Crystal  Symmetry  Functional  Remark  Result
cubic CrCo3S4 (chromium cobalt sulfide)  P-43m  PET-OMat-S (machine-learned potential)  -  unit cell volume (8 atoms) 136.0 Å³; volume per atom 17.00 Å³
tetragonal BaRh2Sb2 (barium rhodium antimonide)  I4/mmm  HISS  -  unit cell volume 243.4 Å³; number of formula units Z 2
tetragonal WMn2Pt intermetallic  P4/mmm  LDA  -  unit cell volume 50.51 Å³; number of atoms in the cell 4; volume per atom 12.63 Å³
trigonal PtI3 (platinum iodide)  P321  mBEEF  -  unit cell volume (12 atoms) 428.1 Å³
orthorhombic Mg2SnSe4 (magnesium tin selenide)  Pnma  r2SCAN  -  unit cell volume 709.8 Å³; number of formula units Z 4; volume per atom 25.35 Å³
tetragonal CuBiOTe  P4/nmm  PBE  -  unit cell volume 159.7 Å³; number of atoms in the cell 8
tetragonal Sr3Sc2O5Te  P4/mmm  MACE-MPA-0 (machine-learned potential)  -  unit cell volume 194.3 Å³; number of atoms in the cell 11; volume per atom 17.66 Å³
Sr2Mg3H10  C2/m  r2SCAN  -  unit cell volume 685.8 Å³; number of formula units Z 4
BaSi  Cmcm  PET-OMat-S (machine-learned potential)  -  unit cell volume 255.7 Å³; number of formula units Z 4
trigonal Al3PAs2  P3m1  PET-OMAD-S (machine-learned potential)  -  unit cell volume (Z = 1) 132.3 Å³
monoclinic PtPdNi2Si4 (platinum palladium nickel silicide)  Pm  PBEsol  -  unit cell volume (Z = 1) 106.0 Å³
orthorhombic Bi3InSe6 (bismuth indium selenide)  Cmc21  HSE06  -  unit cell volume 1174 Å³; number of atoms in the cell 40; volume per atom 29.35 Å³
GeP2  Pa-3  r2SCAN  -  unit cell volume 212.5 Å³; number of atoms in the cell 12
hexagonal SrIn2 intermetallic  P6/mmm  LDA  doubtful: it relaxed to a cell whose proportions differ from the given one's by over 8%  unit cell volume 83.68 Å³; number of atoms in the cell 3
orthorhombic Ti5Ni3Pd3Al intermetallic  Imm2  PET-OMat-S (machine-learned potential)  -  unit cell volume (24 atoms) 345.7 Å³
Fe2CoNi2  I4mm  PBEsol  -  unit cell volume (10 atoms) 106.8 Å³